First-principles data

- ordered SbCl1.5Br1.5 (Pm): LDA volume of the unit cell 475.0 Å³, number of atoms in the cell 16, volume per atom 29.69 Å³
- AgZnPS4 (Pna21): HSE06 volume of the unit cell 597.8 Å³, number of formula units Z 4
- MoReS2Te2 (Imm2): PBEsol volume of the unit cell (Z = 4) 509.2 Å³
- TiMo4In (F-43m): PET-OMat-S (machine-learned potential) volume of the unit cell 417.1 Å³, number of atoms in the cell 24
- Mn24HfSi7O32F16 (Cm): r2SCAN+U volume of the unit cell (160 atoms) 1955 Å³
- CsMnIO6 (P312): r2SCAN+rVV10 volume of the unit cell (Z = 1) 148.0 Å³
- InGaN2 (P3m1): PET-OMat-S (machine-learned potential) volume of the unit cell 55.63 Å³, number of formula units Z 1
- ordered In0.5Ga0.5Sb0.5As0.5 (Cm): MACE-MPA-0 (machine-learned potential) volume of the unit cell 475.9 Å³, number of atoms in the cell 16, volume per atom 29.75 Å³
- HgZn4Te5 (P21): r2SCAN+rVV10 volume of the unit cell 586.0 Å³, number of formula units Z 2
- NiAl3Ge3 (Pmm2): r2SCAN volume of the unit cell (70 atoms) 1265 Å³, volume per atom 18.07 Å³
- C54 titanium disilicide (Fddd): SCAN+rVV10 volume of the unit cell 334.7 Å³, number of atoms in the cell 24
- BaZnGa (P63/mmc): PET-OMat-S (machine-learned potential) volume of the unit cell (6 atoms) 177.9 Å³